formula & symmetry & functional & result \\
\hline
Mg$_{2}$GeS$_{4}$ & Cmcm & r²SCAN & unit-cell volume 676.8 Å³; number of atoms in the cell 28 \\
La$_{8}$ZnIn$_{3}$ intermetallic & Cmc2$_{1}$ & r²SCAN & conventional cell volume 1539 Å³; number of atoms in the cell 48 \\
V$_{2}$AuC (vanadium gold carbide) & R3m & r2SCAN+SOC & cell volume V (hexagonal axes) 147.8 Å³; number of atoms in the cell 12 \\
Zn$_{7}$(CN$_{2}$)$_{6}$(OH)F & Imm2 & r2SCAN+rVV10 & unit cell volume 714.6 Å³; number of formula units Z 2 \\
Zn2P2S6 & C2/m & HSE06+D3 & volume of the unit cell 378.8 Å³; number of atoms in the cell 20 \\
SnSe & I4/m & HSE06 & unit cell volume (16 atoms) 552.5 Å³ \\
MgSiPAs & Cc & SevenNet-l3i5 (machine-learned potential) & unit cell volume (16 atoms) 362.1 Å³ \\
NaCuSe & P63/mmc & HSE12 & volume of the conventional unit cell 121.8 Å³; number of atoms in the cell 6; volume per atom 20.30 Å³ \\
Cd$_{3}$HgS$_{4}$ (cadmium mercury sulfide) & R3m & Stillinger-Weber (force field) & conventional cell volume (hexagonal axes) 597.8 Å³; number of formula units Z 3; volume per atom 24.91 Å³ \\
MgZnSSe & P3m1 & PBEsol & unit-cell volume 179.8 Å³; number of formula units Z 2 \\
Ti7Te & Fm-3m & rSCAN & cell volume (32 atoms) 554.8 Å³; volume per atom 17.34 Å³ \\
Sc$_{2}$HfZnN (scandium hafnium zinc nitride) & P4/mmm & PET-OMat-S (machine-learned potential) & unit cell volume (Z = 1) 84.71 Å³; volume per atom 16.94 Å³ \\